RbMgAlSb2 [C2/m] was studied in r²SCAN+rVV10, where its heat of formation equals -0.50 eV atom⁻¹.

YNi5Zn7 [Imm2] was studied in r²SCAN+DMFT at 600 K with a fixed double counting, paramagnetic, where its charge gap of the paramagnetic DMFT solution equals 0.0 eV, its DMFT mass enhancement 1/Z equals 1.18, its DMFT electronic specific heat coefficient per formula unit equals 16.5 mJ/(mol K²), its largest DMFT instantaneous on-site magnetic moment (z component) equals 0.95 μ_B and its largest persistent on-site moment along one axis in the paramagnetic DMFT solution equals 0.06 μ_B.